DFT results

| formula | symmetry | theory | direction-averaged ρλ [10⁻¹⁶ Ω m²] | resistivity–mean free path product in the basal plane [10⁻¹⁶ Ω m²] | c-axis resistivity–mean free path product [10⁻¹⁶ Ω m²] | Voigt-Reuss-Hill Poisson ratio ν_VRH | polycrystalline longitudinal sound velocity [km s⁻¹] | speed of sound (shear waves, polycrystal) [km s⁻¹] |
|---|---|---|---|---|---|---|---|---|
| ZnNi₂Y | #166 | DFT (PBEsol) | 10.81 | 8.691 | 21.07 | 0.315 | 4.690 | 2.439 |